Simulation summary

- SrPd3In2 in P63/mmc: r2SCAN electrons per atom (filled shells, Pd 4d) 9.4, band centre from the Fermi level (filled shells, Pd 4d) -2.93 eV, electrons per atom (filled shells, In 5s) 1.2, band centre from the Fermi level (filled shells, In 5s) -5.80 eV, electrons per atom (filled shells, In 5p) 2.1, band centre from the Fermi level (filled shells, In 5p) -2.81 eV
- palladium(IV) oxide in R3̄m: r²SCAN+rVV10 energy of formation -0.44 eV per atom
- Pd2CuAgAu4 in P4/mmm: r2SCAN reflectance (450 nm) 50 %, reflectance (550 nm) 55 %, reflectance (633 nm) 60 %, reflectance (650 nm) 60 %
- WOI₃ in P4₂/mnm: r²SCAN+U+rVV10 rms displacement along one axis at 298 K (W) 0.099 Å, rms displacement along one axis at 298 K (O) 0.107 Å, rms displacement along one axis at 298 K (I) 0.124 Å
- hexagonal InN(112̄0)/cubic CdS(110) heterojunction: r²SCAN+rVV10 with HSE06 band edges valence offset (film less substrate) 0.16 eV, conduction offset (film less substrate) -1.26 eV
- wurtzite zinc(II) sulfide in P6₃mc, Ti-on-Zn substitution, on 1 of 18 sublattice sites: GW (G0W0 from HSE06) theoretical widest gap near the Fermi level 2.299 eV, theoretical gap between filled and empty levels 1.485 eV [experimental value: undoped ZnS (2H, P63mc): band gap = 3.91 eV (2 K, gap at Gamma)]
- KInGeO₄ in P2₁/m: r²SCAN + spin-orbit coupling valence spin splitting 0.00 meV, valence spin splitting coefficient α 0.00 eV Å, conduction spin splitting 0.00 meV, conduction spin splitting coefficient α 0.00 eV Å
- CaPb₄S₅ in Immm: r²SCAN+rVV10 energy above hull 10 meV/atom, cohesive energy 4.02 eV/atom, density 6.67 g/cm³, formation energy with spin-orbit coupling -0.926 eV/atom
- Na2MnTiS4 in P2/m, at 300 K: r2SCAN lattice thermal conductivity within one 100 nm grain (a) 1.3 W/(m K), lattice thermal conductivity within one 100 nm grain (b) 2.2 W/(m K), lattice thermal conductivity within one 100 nm grain (c) 1.2 W/(m K)
- MnSbSe₂I in C2/m, at a temperature of 300 K: r²SCAN+rVV10 lattice thermal conductivity within one 100 nm grain (a) 0.65 W/(m K), lattice thermal conductivity within one 100 nm grain (b) 1.4 W/(m K), lattice thermal conductivity within one 100 nm grain (c) 0.63 W/(m K)
- Rb₂Sr₂NpS₆ in C2/m: r²SCAN+rVV10 electron mass (along b) 1.9 m_e, electron mass (normal to the bc plane) 4.8 m_e, electron mass (along c) 12 m_e
- K₄VBr₆ in R3̄c: HSE06 sizes of the largest moments within atomic spheres (V) 2.61 μB